Simulation summary

formula & space group & theory & result \\
\hline
Al1 N1 O2 Zn2 & Cmc21, orthorhombic & DFT (r2SCAN) & P_sp 101 μC/cm2; upper bound on the polarization switching barrier 136 meV per atom; polar well depth ΔE per atom (upper bound) 136 meV per atom; ideal polarisation reversal field (upper limit) 38.1 MV/cm; energy of the nonpolar reference structure relative to the polar phase 136 meV per atom \\
Cr1 O9 P3 & Cc, monoclinic & r²SCAN+U & P_sp 0.3 μC/cm2; upper bound on the polarization switching barrier 2.1 meV per atom; polar well depth ΔE per atom (upper bound) 2.1 meV per atom; energy of the nonpolar reference structure relative to the polar phase 2.1 meV per atom \\
In1 La1 O1 Se2 & Aem2, orthorhombic & DFT (r2SCAN) & P_sp 15.9 μC/cm2; upper bound on the polarization switching barrier 2.4 meV per atom; polar well depth ΔE per atom (upper bound) 2.4 meV per atom; ideal polarisation reversal field (upper limit) 1.7 MV/cm; energy of the nonpolar reference structure relative to the polar phase 2.4 meV per atom \\
Ba1 Ga2 O4 & P63, hexagonal & DFT (r2SCAN) & P_sp 0.0 μC/cm2; upper bound on the polarization switching barrier 3.5 meV per atom; polar well depth ΔE per atom (upper bound) 3.5 meV per atom; energy of the nonpolar reference structure relative to the polar phase 3.5 meV per atom \\